Q: What does HSE06 give for In4Al2Sb3As3 (space group P-4m2) (-2.4% biaxial strain in the (001) plane)?
A: The onset of strong absorption (10 per μm) is 2.075 eV, the reflectance at 589 nm is 35.03 %, the refractive index at 589 nm is 3.831, the refractive index at 193 nm is 1.057 and the extinction coefficient at 193 nm is 2.478.

Task: estimate the HSE06 result for Mg2Ge3ZnO6 (space group Pm).
Answer: onset of strong absorption (10 per μm) 2.804 eV, reflectance at 589 nm 16.01 %, refractive index at 589 nm 2.334, extinction coefficient at 589 nm 0.000, refractive index at 193 nm 2.336 and extinction coefficient at 193 nm 0.909

Q: What does LC-ωPBE give for Pb2P2O7 (space group C2/m)?
A: The onset of strong absorption (10 per μm) is 10.41 eV, the reflectance at 589 nm is 5.356 %, the refractive index at 589 nm is 1.602, the extinction coefficient at 589 nm is 0.000, the refractive index at 193 nm is 1.698 and the extinction coefficient at 193 nm is 0.000.

Q: What does HSE06 give for Sc2VAsO8 (space group Amm2) (+1.5% biaxial strain in the (001) plane)?
A: The onset of strong absorption (10 per μm) is 5.486 eV, the reflectance at 589 nm is 9.540 %, the refractive index at 589 nm is 1.894, the extinction coefficient at 589 nm is 0.000, the refractive index at 193 nm is 1.988 and the extinction coefficient at 193 nm is 0.630.

Task: estimate the r2SCAN result for ordered Ba0.5Sr0.5TlI3 (space group R3) (+4.5% uniaxial strain along [0001]).
Answer: onset of strong absorption (10 per μm) 4.145 eV, reflectance at 589 nm 12.02 %, refractive index at 589 nm 2.062, extinction coefficient at 589 nm 0.000, refractive index at 193 nm 1.496 and extinction coefficient at 193 nm 1.363

Q: What does DD-r2SCANH give for CaLa2TiO6 (space group R-3)?
A: The onset of strong absorption (10 per μm) is 5.821 eV, the reflectance at 589 nm is 12.01 %, the refractive index at 589 nm is 2.060, the extinction coefficient at 589 nm is 0.000, the refractive index at 193 nm is 2.732 and the extinction coefficient at 193 nm is 0.627.

Task: estimate the GW (G₀W₀@HSE06) result for Pb2SnTiO6 (space group P4/mmm).
Answer: onset of strong absorption (10 per μm) 4.965 eV, reflectance at 589 nm 16.61 %, refractive index at 589 nm 2.376, extinction coefficient at 589 nm 0.000, refractive index at 193 nm 2.683 and extinction coefficient at 193 nm 1.229

Q: What does r2SCAN+D3(BJ) give for Sr2SI2 (space group P-3m1)?
A: The onset of strong absorption (10 per μm) is 3.975 eV, the reflectance at 589 nm is 12.40 %, the refractive index at 589 nm is 2.087, the extinction coefficient at 589 nm is 0.000, the refractive index at 193 nm is 2.433 and the extinction coefficient at 193 nm is 1.284.

Task: estimate the B1WC result for ordered Cd0.75Zn0.25S (space group R-3m).
Answer: onset of strong absorption (10 per μm) 3.305 eV, reflectance at 589 nm 24.40 %, refractive index at 589 nm 2.953, extinction coefficient at 589 nm 0.009, refractive index at 193 nm 1.686 and extinction coefficient at 193 nm 2.078

Q: What does HSE06 give for CuAlSe2 (space group P63/mmc)?
A: The onset of strong absorption (10 per μm) is 3.514 eV, the reflectance at 589 nm is 20.39 %, the refractive index at 589 nm is 2.647, the extinction coefficient at 589 nm is 0.000, the refractive index at 193 nm is 2.390 and the extinction coefficient at 193 nm is 2.011.
When CuAlSe2 (chalcopyrite, I-42d) is measured, the refractive index is 2.6.

Q: What does HSE12 give for BaPbAl4Se4Te4 (space group C222)?
A: The onset of strong absorption (10 per μm) is 3.413 eV, the reflectance at 589 nm is 21.39 %, the refractive index at 589 nm is 2.720, the extinction coefficient at 589 nm is 0.000, the refractive index at 193 nm is 2.186 and the extinction coefficient at 193 nm is 2.036.

Task: estimate the BEEF-vdW result for CsRbSn2O3 (space group R-3m).
Answer: onset of strong absorption (10 per μm) 2.633 eV, reflectance at 589 nm 17.06 %, refractive index at 589 nm 2.371, extinction coefficient at 589 nm 0.266, refractive index at 193 nm 1.546 and extinction coefficient at 193 nm 0.805

Task: estimate the DD-r2SCANH result for Ca2AlTaO6 (space group Fm-3m).
Answer: onset of strong absorption (10 per μm) 6.896 eV, reflectance at 589 nm 10.03 %, refractive index at 589 nm 1.927, extinction coefficient at 589 nm 0.000, refractive index at 193 nm 2.459 and extinction coefficient at 193 nm 0.022

Q: What does SCAN give for PbBi2Ta2O9 (space group I4/mmm)?
A: The onset of strong absorption (10 per μm) is 3.864 eV, the reflectance at 589 nm is 19.93 %, the refractive index at 589 nm is 2.613, the extinction coefficient at 589 nm is 0.000, the refractive index at 193 nm is 2.373 and the extinction coefficient at 193 nm is 1.957.

Q: What does PBEsol give for PbSnO3 (space group R3c)?
A: The onset of strong absorption (10 per μm) is 3.157 eV, the reflectance at 589 nm is 21.52 %, the refractive index at 589 nm is 2.731, the extinction coefficient at 589 nm is 0.000 and the extinction coefficient at 193 nm is 1.871.

Q: What does evGW@r2SCAN give for Pb2AlTaO6 (space group P4/mmm)?
A: The onset of strong absorption (10 per μm) is 5.089 eV, the reflectance at 589 nm is 16.05 %, the refractive index at 589 nm is 2.336, the extinction coefficient at 589 nm is 0.000, the refractive index at 193 nm is 3.487 and the extinction coefficient at 193 nm is 1.492.

Q: What does HLE17 give for BNH5Br (space group Cmc21)?
A: The onset of strong absorption (10 per μm) is 7.074 eV, the reflectance at 589 nm is 5.271 %, the refractive index at 589 nm is 1.596, the extinction coefficient at 589 nm is 0.000, the refractive index at 193 nm is 1.882 and the extinction coefficient at 193 nm is 0.000.

Q: What does HSE06 give for KBaAgHfS4 (space group P-42c)?
A: The onset of strong absorption (10 per μm) is 3.955 eV, the reflectance at 589 nm is 14.77 %, the refractive index at 589 nm is 2.248, the extinction coefficient at 589 nm is 0.000, the refractive index at 193 nm is 2.076 and the extinction coefficient at 193 nm is 1.289.

Task: estimate the mBJ result for LiSrP (space group P63/mmc).
Answer: onset of strong absorption (10 per μm) 2.765 eV, reflectance at 589 nm 25.46 %, refractive index at 589 nm 3.037, extinction coefficient at 589 nm 0.035, refractive index at 193 nm 1.566 and extinction coefficient at 193 nm 2.032

Q: What does r2SCAN give for ordered SrTe2.5Se0.5 (space group Cmm2)?
A: The onset of strong absorption (10 per μm) is 1.698 eV, the reflectance at 589 nm is 42.50 %, the refractive index at 589 nm is 4.304, the extinction coefficient at 589 nm is 1.344, the refractive index at 193 nm is 1.473 and the extinction coefficient at 193 nm is 1.829.

Q: What does r2SCANh give for ordered PdSi0.5Ge0.5Se3 (space group Cm)?
A: The onset of strong absorption (10 per μm) is 2.351 eV, the reflectance at 589 nm is 32.36 %, the refractive index at 589 nm is 3.634, the extinction coefficient at 589 nm is 0.131, the refractive index at 193 nm is 2.226 and the extinction coefficient at 193 nm is 1.758.

Q: What does r2SCAN give for ordered Ba0.5Sr0.5SbO3 (space group Cm)?
A: The onset of strong absorption (10 per μm) is 2.091 eV, the reflectance at 589 nm is 31.65 %, the refractive index at 193 nm is 2.278 and the extinction coefficient at 193 nm is 0.755.

Q: What does r2SCAN-L give for CrS2 (space group Fmm2) (on the lattice of VS2)?
A: The onset of strong absorption (10 per μm) is 0.980 eV, the reflectance at 589 nm is 51.68 %, the refractive index at 589 nm is 2.416, the extinction coefficient at 589 nm is 2.886, the refractive index at 193 nm is 0.956 and the extinction coefficient at 193 nm is 1.461.

Q: What does rev-vdW-DF2 give for orthorhombic GeS (+3.6% shear strain between [010] and [001])?
A: The onset of strong absorption (10 per μm) is 1.798 eV, the reflectance at 589 nm is 44.96 %, the refractive index at 589 nm is 4.828, the refractive index at 193 nm is 1.160 and the extinction coefficient at 193 nm is 2.547.
When unstrained GeS (Pnma) is measured, the refractive index is 3.48 (at 589 nm).

Q: What does r2SCAN give for Al6PAs5 (space group R3)?
A: The onset of strong absorption (10 per μm) is 3.344 eV, the reflectance at 589 nm is 27.08 %, the refractive index at 589 nm is 3.170, the extinction coefficient at 589 nm is 0.000, the refractive index at 193 nm is 1.473 and the extinction coefficient at 193 nm is 2.879.

Q: What does PBEsol give for CaReF6 (space group R-3)?
A: The onset of strong absorption (10 per μm) is 5.685 eV, the reflectance at 589 nm is 4.208 %, the refractive index at 589 nm is 1.516, the extinction coefficient at 589 nm is 0.000 and the extinction coefficient at 193 nm is 0.931.

Task: estimate the r2SCAN+D3(BJ) result for Ti3S2SeTe3 (space group R3) (on the lattice of Hf3S2SeTe3).
Answer: onset of strong absorption (10 per μm) 0.300 eV, reflectance at 589 nm 36.04 %, refractive index at 589 nm 2.747, extinction coefficient at 589 nm 1.772, refractive index at 193 nm 1.444 and extinction coefficient at 193 nm 1.094